At the PBE+U level, MnNiPt2O6 (Pbam) shows a volume of the unit cell (Z = 2) of 226.4 Å³.